triclinic BaRh(SO₄)₂ in P1̄ was studied in r2SCAN meta-GGA, where its unit cell volume (Z = 1) equals 169.6 Å³.
rhombohedral LiCNS in R3m was studied in DFT (PBEsol), where its unit cell volume (hexagonal axes) equals 244.4 Å³ and its number of atoms in the cell equals 12.
Within r2SCAN+U, Fe3V2O8 in P-1 is found to have a unit cell volume of 142.3 Å³ and a number of atoms in the cell of 13.
Within DFT-LDA, Ga2Al3Bi5 in I-4m2 is found to have a unit cell volume of 621.9 Å³ and a number of atoms in the cell of 20.
Within MACE-MPA-0 (machine-learned potential), rhombohedral RbMgN₃O₆ in R3 is found to have a conventional cell volume (hexagonal axes) of 472.9 Å³ and a number of formula units Z of 3.
rhombohedral Li₂Cd₂PAs in R3m was studied in SevenNet-l3i5 (machine-learned potential), where its cell volume V (hexagonal axes) equals 365.8 Å³ and its number of atoms in the cell equals 18.
Within DFT-LDA, tetragonal BaAuP in I4̄m2 is found to have a unit cell volume of 293.0 Å³ and a number of atoms in the cell of 12.
orthorhombic CdBi₂O₆ in Pmn2₁ was studied in DFT (PBEsol), where its unit cell volume (18 atoms) equals 256.0 Å³.
Within EAM (force field), hexagonal NiAg in P6̄m2 is found to have a unit-cell volume (2 atoms) of 29.08 Å³ and a volume per atom of 14.54 Å³.
orthorhombic Mn₄PtNi in Cmmm was studied in r2SCAN meta-GGA (remark: doubtful: it relaxed to a cell whose proportions differ from the given one's by over 8%), where its unit cell volume (Z = 2) equals 178.3 Å³.
orthorhombic SmMnP in Cmcm was studied in DFT (PBE), where its cell volume equals 461.8 Å³ and its number of formula units Z equals 8.
Na16Pt7ZrH16F64 in C2/m was studied in r2SCAN meta-GGA, where its volume of the unit cell (208 atoms) equals 2388 Å³.
orthorhombic W₂ReB₂C in Cmmm was studied in BEEF-vdW, where its unit cell volume (12 atoms) equals 126.1 Å³.
Within PET-OMAD-S (machine-learned potential), wurtzite magnesium sulfide is found to have a volume of the conventional unit cell (4 atoms) of 90.15 Å³ and a volume per atom of 22.54 Å³.
Within DFT (PBEsol), monoclinic Hf₃ZrTa₂W₂Si₄ in Pm is found to have a unit cell volume of 201.2 Å³, a number of atoms in the cell of 12 and a volume per atom of 16.77 Å³.
Within optB88-vdW, rhombohedral Ti₃Te₅Se in R3 is found to have a unit cell volume (hexagonal axes) of 745.0 Å³ and a number of atoms in the cell of 27.
Within DFT-LDA, tetragonal InGa₂AlSb₄ in I4̄ is found to have a volume of the conventional unit cell of 466.1 Å³ and a number of atoms in the cell of 16.
orthorhombic Ca₂Pd₄SiGeBi₂ in Amm2 was studied in DFT (PBEsol), where its unit cell volume equals 420.4 Å³ and its number of formula units Z equals 2.
orthorhombic HfIrRhNi in Pmmm was studied in r2SCAN+rVV10, where its volume of the conventional unit cell equals 57.19 Å³ and its number of formula units Z equals 1.
Within DFT (PBE), orthorhombic DyCoSi in Pnma is found to have a cell volume V (12 atoms) of 197.0 Å³.
Within SevenNet-0 (machine-learned potential), orthorhombic CuS₂F in C222₁ is found to have a volume of the unit cell of 246.8 Å³, a number of formula units Z of 4 and a volume per atom of 15.43 Å³.
Within PBE+D4, tetragonal Rb₂NaBiF₆ in P4/mmm is found to have a unit cell volume of 201.6 Å³, a number of atoms in the cell of 10 and a volume per atom of 20.16 Å³.
orthorhombic Mg₄NiMn₃O₈ in C222 was studied in r2SCAN+U, where its cell volume V (Z = 2) equals 317.8 Å³.
trigonal GeZn₅O₆ in P3m1 was studied in SevenNet-0 (machine-learned potential), where its cell volume V equals 155.9 Å³, its number of atoms in the cell equals 12 and its volume per atom equals 12.99 Å³.